Computed values

Formula	Symmetry	Functional	Result
Fe3Al	Pm-3n	DFT (r2SCAN)	iron 3d occupation number per atom 6.8; occupied Fe 3d band centre relative to E_F -2.50 eV; aluminum 3p occupation number per atom 2.7; occupied Al 3p band centre relative to E_F -3.54 eV
La3Ir2Ga4	C2/m	DFT (r2SCAN)	lanthanum 5d occupation number per atom 2.1; occupied La 5d band centre relative to E_F -2.36 eV; lanthanum 4f occupation number per atom 0.2; occupied La 4f band centre relative to E_F -1.65 eV; iridium 5d occupation number per atom 8.0; occupied Ir 5d band centre relative to E_F -2.71 eV